Computed values

Within r2SCAN + SOC, Al2Co3Si (space group No. 123) is found to have a spin magnetisation of 0.25 T.